When recoil-free γ-ray resonance absorption by antimony-121 in La8SiSb5 in I-4, No. 82 is calculated with r²SCAN+rVV10, the average isomer shift relative to InSb is 1.25 mm/s.
In the lab, GeO2 (phase not stated) shows a cohesive energy of 340.9 kcal/mol and a density of 4.228 g/cm³ (298 K). We ran r2SCAN meta-GGA on GeO2 in P6322 and found that its E_above_hull is 114 meV atom⁻¹, its atomization energy per atom is 4.89 eV atom⁻¹ and its D_calc is 3.31 g cm⁻³.